DFT-PBEsol run on InAlSe2 (space group C2/m) finished: lowest optical phonon at the zone centre (negative if imaginary) = 25.57 cm⁻¹
r2SCAN+rVV10 shifted to the HSE06 gap run on C₁₈H₁₈CuN₈O₁₆ (space group P1̄) finished: onset of direct absorption at 1 per μm = 3.07 eV, calculated onset above band gap = 0.09 eV, onset of direct absorption at 10 per μm = 3.36 eV, direct absorption at 589 nm = 0.00 per μm, efficiency of an ideal solar cell 0.5 μm thick by direct absorption = 3.9 %
HSE06+SOC run on ZnCa₂PN (space group P2₁/m), hole-type charge carriers finished: highest power factor over relaxation time (300 K) = 6.4 ×10¹⁰ W/(m K² s), highest power factor over relaxation time (600 K) = 20 ×10¹⁰ W/(m K² s), highest power factor over relaxation time (900 K) = 34 ×10¹⁰ W/(m K² s)
DFT-r2SCAN run on InIr₃Ti₂ (space group P4/mmm) finished: calculated band gap with spin-orbit coupling = 0.00 eV
r2SCAN+SOC run on Hg2CdTe2Se (space group Cmc21), electrons (remark: The undoped crystal's own electrons and holes change the coefficient by 10 μV/K or more up to 10¹⁸ per cm³ at 300 K, up to 10¹⁸ at 600 K and up to 10¹⁹ at 900 K, and the second set's often at heavier doping and lower temperature too. Those values hang on the gap, and on giving electrons and holes the same relaxation time. r2SCAN can close a real gap. HSE06 gives these bands a gap of 0.25 eV) finished: Seebeck coefficient at 300 K (doping 1e+18 per cm³) = -80 μV/K, Seebeck coefficient at 300 K (doping 1e+19 per cm³) = -40 μV/K
DFT-r2SCAN run on Cs3SrPb2F9 (space group P-3m1) finished: nearest neighbours (Sr–F) = 2.38 Å, nearest neighbours (Pb–F) = 2.42 Å, nearest neighbours (Cs–F) = 3.37 Å
DFT-r2SCAN run on Zn₂Au₅Mg (space group Fmm2) finished: states at the Fermi level per eV per atom of its element (Au 5d) = 0.076, states at the Fermi level per eV per atom of its element (Zn 3d) = 0.005
PET-OMat-S (machine-learned potential) run on cubic Laves phase uranium dialuminide, +2.4% axial strain in the [001] direction (remark: without LO-TO splitting) finished: top optical phonon = 413 cm-1
r2SCAN+U and HSE06 run on W₂FeYO₈ (space group P1̄) finished: electronic permittivity = 4.94, ionic permittivity = 15.9, refractive index = 2.22, birefringence = 0.205, reflectance below the gap = 0.144, electronic polarisability = 19.5 Å³ per formula unit
r2SCAN+rVV10 run on YTeAt (space group Pmmn) finished: energy above hull = 1 meV/atom, density = 6.00 g/cm³, formation energy with spin-orbit coupling = -1.458 eV/atom
DFT-r2SCAN run on ErNaP₂S₆ (space group P1̄) finished: volume = 22.4 Å³/atom
DFT-r2SCAN run on AlCu₂Sr (space group R3m) finished: field gradient Vzz (Sr) = -7.47 ×10²¹ V/m², field gradient's asymmetry (Sr) = 0.00, quadrupole coupling size (Sr) = 55.1 MHz, highest NQR line (Sr) = 9.19 MHz, field gradient Vzz (Al) = 2.46 ×10²¹ V/m², field gradient's asymmetry (Al) = 0.00
r2SCAN+rVV10 shifted to the HSE06 gap run on C15H18FeLiN (space group P-1) finished: refractive index at long wavelengths = 1.75, electronic permittivity = 3.08, refractive index at 589 nm = 1.78, birefringence at long wavelengths = 0.101, birefringence at 589 nm = 0.120, Abbe number = 40
r2SCAN+rVV10 with HSE06 band edges run on MgCdTe2 (space group P3m1), interstitial Cd (remark: further charges may be stable) finished: unpaired electrons (charge +2) = 0.00, unpaired electrons (charge +1) = 1, unpaired electrons (charge 0) = 0.00
DFT-r2SCAN run on RuPd₂F₈ (space group C2/m) finished: energy above hull = 42 meV/atom, cohesive energy = 3.60 eV/atom, density = 5.33 g/cm³
r2SCAN+rVV10 run on PbTl₂KCl₅ (space group Cmc2₁) finished: energy of formation = -1.47 eV/atom
DFT-r2SCAN run on a-Si₂₃.₇Zn₆.₂Al₃.₆B₂.₉O₆₃.₅ (remark: a learned potential made the glass) finished: static dielectric constant = 5.289
HSE06+SOC run on BiSb3Te6 (space group R-3m), electrons finished: Seebeck coefficient at 300 K (doping 1e+18 per cm³) = -232 μV/K, Seebeck coefficient at 300 K (doping 1e+19 per cm³) = -166 μV/K, Seebeck coefficient at 300 K (doping 1e+20 per cm³) = -50 μV/K
DFT-r2SCAN run on Zn₅Rh₃ (space group Cmmm) finished: permittivity at 633 nm (ε1) = -3.2, permittivity at 633 nm (ε2) = 21
DFT-r2SCAN run on ZrSrSO₆ (space group P312) (remark: without LO-TO splitting) finished: top optical phonon = 753 cm-1
DFT-r2SCAN run on brownmillerite In₂Sr₂O₅, (100) in-plane biaxial strain of +1.2% finished: lowest optical phonon at the zone centre (negative if imaginary) = 80.44 cm⁻¹, mean electronic relative permittivity = 3.873, long-wavelength refractive index (mean over directions) = 1.968
r2SCAN+rVV10 run on C₁₆H₁₅NO₃S (space group P1̄) finished: electron density of states mass = 11 m_e, effective density of conduction states at 300 K = 9.7e+20 per cm³, distance to the next conduction band = 0.02 eV, hole mass = 8.4 m_e, hole density of states mass = 7.0 m_e, effective density of valence states at 300 K = 4.6e+20 per cm³
DFT-HSE06 run on gallium(III) antimonide, vacancy–vacancy complex (Vac_Sb–Vac_Ga) (remark: v_Sb can rearrange into a lower defect) finished: binding energy (positive if they attract) (v_Ga(-1) + v_Sb(+1) → v_Ga–v_Sb(0)) = 1.82 eV, binding energy (positive if they attract) (v_Ga(-3) + v_Sb(+1) → v_Ga–v_Sb(-2)) = 1.59 eV
DFT (LDA) run on ZnKAs (space group P6₃/mmc), fixed RbZnAs cell finished: calculated band gap = 0.00 eV
DFT-r2SCAN run on AuPd₃Sr₂As₄ (space group P4̄m2) finished: states at Fermi level with spin-orbit coupling = 0.33 per eV per atom
DFT-r2SCAN run on Rh₅RuHf₆ (space group Cmmm) finished: electrons per atom (filled shells, Hf 5d) = 2.8, band centre from the Fermi level (filled shells, Hf 5d) = -3.32 eV, electrons per atom (filled shells, Ru 4d) = 7.4, band centre from the Fermi level (filled shells, Ru 4d) = -3.02 eV, electrons per atom (filled shells, Rh 4d) = 8.3, band centre from the Fermi level (filled shells, Rh 4d) = -3.47 eV
r2SCAN with HSE06 band edges run on calcium pyrovanadate (space group C2/m), dysprosium atom occupying a calcium lattice site (Dy_Ca) (remark: further charges may be stable) finished: zero phonon line (hole capture at charge 0) = 3.72 eV, relaxation energy (hole capture at charge 0) = 0.84 eV, mean phonon energy (hole capture at charge 0) = 93 meV, lower bound on the Huang Rhys factor (hole capture at charge 0) = 9.1, classical barrier to nonradiative capture (hole capture at charge 0) = 2.48 eV, emission peak if radiative (hole capture at charge 0) = 2.88 eV
rVV10 run on ZrMoSe3Te (space group P3m1), at 1 GPa finished: volume = 24.0 Å³/atom
r2SCAN+D3(BJ)-ATM run on AuSr₂O₂Br (space group R3̄m) finished: mean electron mass = 0.61 m_e
r2SCAN+rVV10 run on barium hexafluorosilicate (101̄0) [R3̄m]/scandium oxide (100) [Ia3̄] stack finished: work of separation = 0.964 J/m², shortest distance across = 2.13 Å, interface dipole = 0.799 eV
DFT-r2SCAN run on Sc₄YAs₅ (space group Immm) finished: field gradient Vzz (Y) = -2.55 ×10²¹ V/m², field gradient's asymmetry (Y) = 0.04
DFT-r2SCAN run on RbLiMgO2 (space group C2/m) finished: energy above hull = 3 meV/atom, cohesive energy = 4.04 eV/atom, density = 3.56 g/cm³